Compound & Space group & Theory & Remark & Result \\
\hline
monoclinic RbCrP₂S₇ & C2 & DFT-r2SCAN & - & total spin moment 0.00 μB/formula unit \\
Ru2Si3 & I4/mmm & DFT (LDA) & - & magnetic moment 0.00 μB per formula unit \\
cubic Ba₆UO₈ & Fm3̄m & r²SCAN+U & - & magnetic moment per formula unit 1.97 μB \\
trigonal BaFe₂Si₂O₈ & P3̄c1 & PBE+U & - & total spin moment per formula unit 0.00 μB \\
monoclinic BaMnGaF₇ & C2/c & r²SCAN+U & - & magnetic moment per formula unit 0.00 μB \\
hexagonal YGaSi & P6̄m2 & r²SCAN+rVV10 & - & total magnetic moment per formula unit 0.00 μB \\
tetragonal SrBiS₂F & P4/nmm & r²SCAN+rVV10 & - & total magnetic moment 0.00 μB/formula unit \\
hexagonal NbTcSi & P6̄2m & DFT-r2SCAN & - & total magnetization 0.00 μB per formula unit \\
monoclinic Sc₁₁VW₁₂O₄₈ & P2/m & r²SCAN+U & - & M_tot per f.u. 0.00 μB \\
monoclinic ScOI & P2₁/c & r²SCAN+rVV10 & - & total spin moment 0.00 μB/formula unit \\
tetragonal Ca₂NiN₂ & I4/mmm & optB88-vdW & - & magnetic moment per formula unit 0.00 μB \\
rhombohedral TiGe₂N₄ & R3̄ & DFT-r2SCAN & - & magnetic moment per formula unit 0.00 μB \\
orthorhombic KNiPdF₅ & Amm2 & r²SCAN+U & - & magnetic moment 0.00 μB per formula unit \\
monoclinic Ni₂Pd₈Ga & C2/m & DFT-r2SCAN & another spin order may be lower & magnetic moment per formula unit 3.47 μB \\
rhombohedral TiF₃ & - & r²SCAN+U & - & magnetic moment per formula unit 1.0 μB \\
trigonal Eu₂Mn₂S₃I₂ & P3̄m1 & DFT-PBE & - & magnetic moment per formula unit 4.00 μB \\
tetragonal SrCrO₄ & I4₁/amd & r²SCAN+rVV10 & - & total spin moment 0.00 μB per formula unit \\
trigonal V₄IBr₇ & P3m1 & BEEF-vdW & not the ground state & magnetic moment 12.0 μB/formula unit \\
Cu12Sb4S13 & I-43m & r²SCANh & - & total spin moment 2.00 μB/formula unit \\
InNi4 & Immm & DFT-r2SCAN & another spin order may be lower & total spin moment per formula unit 1.87 μB \\
ferroelectric KH₂AsO₄ & - & r²SCAN+rVV10 & - & magnetic moment 0.00 μB/formula unit \\
Mn2Rh3Ge & P-3m1 & rVV10 & - & magnetic moment 8.98 μB/formula unit \\
monoclinic SnReSe₄ & P2/m & DFT (LDA) & - & net magnetic moment 0.41 μB per formula unit \\
tetragonal CaFePdGe₂ & I4̄m2 & DFT-r2SCAN & not the ground state & net magnetic moment 2.96 μB/formula unit \\
trigonal GaAlN₂ & P3m1 & r²SCAN+rVV10 & - & magnetic moment per formula unit 0.00 μB \\
orthorhombic Ba₂Pd₂Si & Fdd2 & DFT-r2SCAN & - & total spin moment 0.00 μB/formula unit \\
trigonal Co₂S₃ & P3̄1c & DFT-r2SCAN & - & magnetic moment per formula unit 0.00 μB \\
Na2Hf2As2O & I4/mmm & DFT-r2SCAN & - & magnetic moment 0.00 μB per formula unit \\
tetragonal Ta₂Pt₉Ni & P4/mmm & vdW-DF-cx & - & magnetic moment per formula unit 0.48 μB \\
triclinic AgCrF₅ & P1̄ & r²SCAN+U & - & magnetic moment 0.00 μB per formula unit \\
monoclinic BaLaYHfO₆ & P2₁ & DFT-r2SCAN & - & net magnetic moment 0.00 μB per formula unit \\
trigonal Bi₂SbTe₃ & P3̄m1 & rev-vdW-DF2 & - & net moment per formula unit 0.00 μB \\